Computed values

Formula	Space group	Theory	Magnetic moment [Bohr magnetons per atom]	observed
CoPt	P63/mmc	r2SCAN meta-GGA	1.23	CoPt (tetragonal, P4/mmm): saturation moment per atom = 1.18 μB
ThOSe	P4/nmm	optB86b-vdW	0.00	-
Cs2CrSe3	Cmcm	r2SCAN+rVV10	0.33	-
Bi2TeS2	R3m	r2SCAN+rVV10	0.00	-